| crystal | symmetry | theory | remark | result |
|---|---|---|---|---|
| Fe5Zn2Ga | I4/mmm | r2SCAN meta-GGA | - | formation energy relative to the convex hull 21 meV per atom; energy of cohesion 3.69 eV atom⁻¹; D(EF) 0.43 per eV per atom; Sommerfeld constant without mass enhancement 8.00 mJ/(mol K²); crystallographic density Dx 8.05 g/cm3 |
| TiNbN | P4/nmm | PBEsol+DMFT | - | electronic specific heat coefficient 3.363 mJ/(mol K²) |
| Rh3Ir2Pd | P4/mmm | r2SCAN meta-GGA | - | formation energy relative to the convex hull 31 meV per atom; energy of cohesion 5.77 eV atom⁻¹; D(EF) 1.23 per eV per atom; Sommerfeld constant without mass enhancement 17.40 mJ/(mol K²); crystallographic density Dx 15.71 g/cm3; SOC-corrected formation energy -0.002 eV atom⁻¹ |
| K2AgAlAs2 | Ibam | r2SCAN, harmonic | - | band-edge frequency ratio f_upper/f_lower of the first phononic bandgap calculated with r2SCAN (1 if no gap exists) 1.05; r2SCAN-calculated energy of zero-point motion 26.3 meV per atom; harmonic vibrational entropy at 298 K from r2SCAN 234.0 J/(mol K) |
| Ba2PN3 | P-1 | r2SCAN meta-GGA | - | vibrational entropy at 50 K 19.2 J/(mol K); vibrational entropy at 100 K 52.8 J/(mol K); vibrational entropy at 200 K 106.2 J/(mol K); vibrational entropy at 298 K 147.0 J/(mol K); vibrational entropy at 600 K 235.2 J/(mol K); vibrational entropy at 1000 K 307.2 J/(mol K) |
| MnRh5B2 | Immm | r2SCAN meta-GGA | - | formation energy relative to the convex hull 28 meV per atom; energy of cohesion 5.69 eV atom⁻¹; D(EF) 0.68 per eV per atom; Sommerfeld constant without mass enhancement 12.88 mJ/(mol K²); crystallographic density Dx 10 g/cm3 |
| Sc3NbN4 | Cmmm | PBEsol+DMFT | - | electronic specific heat coefficient 4.856 mJ/(mol K²) |
| Gd2Zn(SO4)2(TeO3)2 | P-1 | r2SCAN meta-GGA | - | constant-volume heat capacity (Cv, 50 K) 82 J/(mol K); constant-volume heat capacity (Cv, 100 K) 185 J/(mol K); constant-volume heat capacity (Cv, 200 K) 304 J/(mol K); constant-volume heat capacity (Cv, 298 K) 374 J/(mol K); constant-volume heat capacity (Cv, 600 K) 466 J/(mol K); constant-volume heat capacity (Cv, 1000 K) 500 J/(mol K) |
| RbRuO3 | R-3m | PBEsol+DMFT | - | electronic specific heat coefficient 7.475 mJ/(mol K²) |
| CuZn2AlTe4 | I-42m | r2SCAN+rVV10, harmonic | - | band-edge frequency ratio f_upper/f_lower of the first phononic bandgap calculated with r2SCAN (1 if no gap exists) 1.05; r2SCAN-calculated energy of zero-point motion 26.9 meV per atom; harmonic vibrational entropy at 298 K from r2SCAN 310.4 J/(mol K) |
| amorphous Si54Mg46 oxynitride with 38% N | - | r2SCAN+rVV10 | a learned potential made the glass | vibrational entropy at 300 K 1.64 k_B per atom; zero-point energy 94.3 meV per atom |
| Sc2Mn2Si2C | C2/m | r2SCAN meta-GGA | - | formation energy relative to the convex hull 0.0 meV per atom; energy of cohesion 5.11 eV atom⁻¹; D(EF) 0.37 per eV per atom; Sommerfeld constant without mass enhancement 6.09 mJ/(mol K²); crystallographic density Dx 4.51 g/cm3 |